Computed values

Task: estimate the r2SCAN with HSE06 band edges result for F on O's site in YScO2(O2) [Cm] (site 2a at 0.59 0 0.76).
Answer: emission width at 300 K (electron capture at charge 0) 0.75 eV

Task: estimate the r2SCAN with HSE06 band edges result for a Zn dopant on a Mg site in alpha-PbO2-type MgF2 (remark: further charges may be stable).
Answer: emission width at 300 K (electron capture at charge +1) 0.90 eV

Q: What does hybrid DFT (HSE06) give for a H dopant on an O site in cubic Y2O3 [Ia-3, #206]?
A: The emission width at 300 K (hole capture at charge 0) is 0.67 eV.

Task: estimate the r2SCAN+rVV10 with HSE06 band edges result for the Ga vacancy in GaPoBr [P21/c, #14].
Answer: emission width at 300 K (electron capture at charge 0) 0.27 eV

Task: estimate the r2SCAN+rVV10 with HSE06 band edges result for interstitial H in SbPS4 [P-1].
Answer: emission width at 300 K (electron capture at charge 0) 0.49 eV

Task: estimate the r2SCAN with HSE06 band edges result for a Sr dopant on an Ag site in Ag2VO2(AsO4) [P-1, #2] (site 2i at 0.31 0.6 0.65) (remark: further charges may be stable).
Answer: emission width at 300 K (hole capture at charge 0) 0.53 eV